First-principles data

| Compound | Space group | Functional | Result |
|---|---|---|---|
| BaSrLaBiO$_{6}$ | #2 | HSE06 | conventional cell volume 327.0 Å³; number of atoms in the cell 20 |
| KNa2VO4 | I-42m | HSE06 | conventional cell volume 243.9 Å³; number of atoms in the cell 16; volume per atom 15.24 Å³ |
| NaNi$_{2}$S$_{3}$ (sodium nickel sulfide) | #166 | r2SCAN+rVV10 | conventional cell volume (hexagonal axes, 36 atoms) 636.5 Å³; volume per atom 17.68 Å³ |
| PdPtZn$_{2}$ intermetallic | #123 | r²SCAN | conventional cell volume (4 atoms) 56.08 Å³; volume per atom 14.02 Å³ |
| PtPd$_{2}$CoSi$_{4}$ (platinum palladium cobalt silicide) | #6 | PBE | conventional cell volume 113.9 Å³; number of atoms in the cell 8 |
| Nb$_{3}$InC (niobium indium carbide) | #63 | r²SCAN | conventional cell volume (20 atoms) 327.4 Å³; volume per atom 16.37 Å³ |
| InGaAs$_{2}$ (indium gallium arsenide) | #59 | PBEsol | conventional cell volume 195.8 Å³; number of formula units Z 2 |
| NH$_{4}$AlBr$_{4}$ | #88 | r2SCAN+rVV10 | conventional cell volume 814.0 Å³; number of formula units Z 4; volume per atom 20.35 Å³ |
| Fe$_{3}$Co$_{4}$Ni$_{2}$Sn$_{3}$ intermetallic | #164 | PBE | conventional cell volume (12 atoms) 161.9 Å³; volume per atom 13.49 Å³ |
| PtPdAuGa intermetallic | #99 | PBEsol | conventional cell volume (4 atoms) 60.20 Å³ |
| Zn6ZrO8 | Fm-3m | SevenNet-l3i5 (machine-learned potential) | conventional cell volume 675.4 Å³; number of atoms in the cell 60; volume per atom 11.26 Å³ |
| LaAl2 | I41/amd | PBE | conventional cell volume 270.1 Å³; number of atoms in the cell 12 |
| sc arsenic | - | WC | conventional cell volume 19.73 Å³; number of atoms in the cell 1 |
| selenium | #12 | PBE+D3(BJ) | conventional cell volume 132.4 Å³; number of atoms in the cell 6 |
| MnO2 | Pnnm | r²SCAN | conventional cell volume 55.31 Å³; number of formula units Z 2 |
| AgCuHgGeSe$_{4}$ | #82 | r2SCAN+rVV10 | conventional cell volume 390.4 Å³; number of formula units Z 2; volume per atom 24.40 Å³ |
| TaWCN | #25 | PBEsol | conventional cell volume 42.02 Å³; number of atoms in the cell 4 |
| SrNb2O6 | C2/m | r²SCAN | conventional cell volume 265.0 Å³; number of atoms in the cell 18 |
| SnBi$_{2}$Se$_{2}$Te$_{2}$ | #160 | LDA | conventional cell volume (hexagonal axes, Z = 3) 618.5 Å³ |
| Yb$_{3}$LuO$_{4}$Cl$_{4}$ | #6 | rev-vdW-DF2 | conventional cell volume 218.3 Å³; number of formula units Z 1 |
| CO2 | P3121 | MACE-MPA-0 (machine-learned potential) | conventional cell volume 66.44 Å³; number of formula units Z 3 |
| hcp scandium | #194 | PBEsol+U | conventional cell volume 47.27 Å³; number of atoms in the cell 2; volume per atom 23.63 Å³ |
| Mg$_{4}$Ni$_{2}$PtO$_{8}$ (magnesium nickel platinum oxide) | #139 | r2SCAN+U | conventional cell volume 301.8 Å³; number of formula units Z 2 |
| NpPSe | #129 | PBEsol | conventional cell volume 117.4 Å³; number of formula units Z 2 |